With r2SCAN meta-GGA, we obtain for Sn2ZnIr2 (#164) an elastic tensor component C11 of 222 GPa, an elastic tensor component C12 of 128 GPa, an elastic tensor component C13 of 115 GPa, an elastic tensor component C33 of 278 GPa, an elastic tensor component C44 of 65.5 GPa and an elastic tensor component C14 of -8.9 GPa.
With r2SCAN meta-GGA, we obtain for RbO3 (P21/c) an elastic tensor component C44 of 11.8 GPa, an elastic tensor component C55 of 8.5 GPa, an elastic tensor component C66 of 8.5 GPa, an elastic tensor component C15 of 3.0 GPa, an elastic tensor component C25 of 1.9 GPa and an elastic tensor component C35 of 1.4 GPa.
Calculations on C22H18CoN2O10 (#2) with r2SCAN+rVV10 yield an elastic tensor component C24 of -37.7 GPa, an elastic tensor component C25 of 11.6 GPa, an elastic tensor component C26 of -2.8 GPa, an elastic tensor component C34 of -30.0 GPa, an elastic tensor component C35 of 14.4 GPa and an elastic tensor component C36 of 0.1 GPa.
Calculations on In3Pt2Ca2Ge (#8) with r2SCAN meta-GGA yield an elastic tensor component C44 of 62.9 GPa, an elastic tensor component C55 of 41.4 GPa, an elastic tensor component C66 of 33.7 GPa, an elastic tensor component C15 of -1.9 GPa, an elastic tensor component C25 of 4.2 GPa and an elastic tensor component C35 of -0.8 GPa.
With r2SCAN+rVV10, we obtain for C12H9Br2NO2S (#2) an elastic tensor component C45 of 0.0 GPa, an elastic tensor component C46 of -1.1 GPa and an elastic tensor component C56 of 0.1 GPa.
Calculations on Ga3Bi5Cl12 (#167) with r2SCAN+rVV10 yield an elastic tensor component C11 of 32.2 GPa, an elastic tensor component C12 of 15.0 GPa, an elastic tensor component C13 of 13.8 GPa, an elastic tensor component C33 of 29.9 GPa, an elastic tensor component C44 of 2.9 GPa and an elastic tensor component C14 of 0.9 GPa.
Calculations on Ir7Ba2O18 (#2) with r2SCAN meta-GGA yield an elastic tensor component C44 of 88.7 GPa, an elastic tensor component C55 of 68.2 GPa, an elastic tensor component C66 of 76.0 GPa, an elastic tensor component C14 of 12.5 GPa, an elastic tensor component C15 of -26.3 GPa and an elastic tensor component C16 of -7.3 GPa.
With r2SCAN meta-GGA, we obtain for Y2Cr4Al3C3 (C2/c) an elastic tensor component C11 of 282 GPa, an elastic tensor component C12 of 52.9 GPa, an elastic tensor component C13 of 58.9 GPa, an elastic tensor component C22 of 277 GPa, an elastic tensor component C23 of 62.3 GPa and an elastic tensor component C33 of 230 GPa.
With r2SCAN meta-GGA, we obtain for CuNaKP2O7 (#14) an elastic tensor component C11 of 148 GPa, an elastic tensor component C12 of 30.3 GPa, an elastic tensor component C13 of 34.7 GPa, an elastic tensor component C22 of 49.4 GPa, an elastic tensor component C23 of 21.3 GPa and an elastic tensor component C33 of 62.2 GPa.
Calculations on Ta6PbCs2Cl18 (#148) with r2SCAN meta-GGA yield an elastic tensor component C11 of 35.2 GPa, an elastic tensor component C12 of 11.0 GPa, an elastic tensor component C13 of 15.5 GPa, an elastic tensor component C33 of 43.1 GPa, an elastic tensor component C44 of 14.8 GPa and an elastic tensor component C14 of -2.0 GPa.
Calculations on TiVIrAl (F-43m) with r2SCAN meta-GGA yield an elastic tensor component C11 of 318 GPa, an elastic tensor component C12 of 131 GPa and an elastic tensor component C44 of 141 GPa.
With r2SCAN meta-GGA, we obtain for AgMgSc2 (#123) an elastic tensor component C11 of 138 GPa, an elastic tensor component C12 of 9.6 GPa, an elastic tensor component C13 of 52.1 GPa, an elastic tensor component C33 of 104 GPa, an elastic tensor component C44 of 60.1 GPa and an elastic tensor component C66 of 28.5 GPa.